Calculations on lithium calcium nitride (LiCaN) (space group Pna21, no. 33) (element: Li) with r2SCAN, harmonic, at constant volume yield a r2SCAN harmonic phonon heat capacity at 298 K of 60.0 J/(mol K).
With r2SCAN, harmonic, at constant volume, we obtain for zinc scandium nitride (ZnSc4N3) (space group P63/mmc, no. 194) a r2SCAN harmonic phonon heat capacity at 298 K of 160.0 J/(mol K).
With r2SCAN, harmonic, at constant volume, we obtain for Y3Zr2N4 (space group C2/m) a r2SCAN harmonic phonon heat capacity at 298 K of 187.2 J/(mol K).
Calculations on Hf4AsN4Te (space group P2/m, no. 10) with r2SCAN, harmonic, at constant volume yield a r2SCAN harmonic phonon heat capacity at 298 K of 202 J/(mol K).
With r2SCAN, harmonic, at constant volume, we obtain for Sc2CoCuSn2 intermetallic (space group P-4m2, no. 115) a r2SCAN harmonic phonon heat capacity at 298 K of 141.6 J/(mol K).
With r2SCAN, harmonic, at constant volume, we obtain for Ruddlesden-Popper distrontium titanate (Sr2TiO4) (space group I4/mmm, no. 139) a r2SCAN harmonic phonon heat capacity at 298 K of 143.5 J/(mol K). Measurements on Sr2TiO4 (I4/mmm) find a heat capacity of 34.34 cal/(mol K) (298 K).
Calculations on half-Heusler TaRuSb with r2SCAN+rVV10, harmonic, at constant volume yield a r2SCAN harmonic phonon heat capacity at 298 K of 70.2 J/(mol K).
Calculations on antifluorite Mg2Ge (space group Fm-3m) with r2SCAN, harmonic, at constant volume yield a r2SCAN harmonic phonon heat capacity at 298 K of 69.0 J/(mol K). Experiment gives Mg2Ge (Fm-3m) a heat capacity of 69.62 J/(mol K) (300 K).
With r2SCAN, harmonic, at constant volume, we obtain for ZnS2 (zinc disulfide) (space group Pa-3, no. 205) a r2SCAN harmonic phonon heat capacity at 298 K of 67.2 J/(mol K).
Calculations on Ag2CdSiTe4 (space group I-4, no. 82) with r2SCAN, harmonic, at constant volume yield a r2SCAN harmonic phonon heat capacity at 298 K of 191.2 J/(mol K).
With r2SCAN+rVV10, harmonic, at constant volume, we obtain for Li2Zn(CO3)2 (space group R-3) a r2SCAN harmonic phonon heat capacity at 298 K of 172 J/(mol K).
With r2SCAN, harmonic, at constant volume, we obtain for La3RuIn (space group P63/mmc) a r2SCAN harmonic phonon heat capacity at 298 K of 123.0 J/(mol K).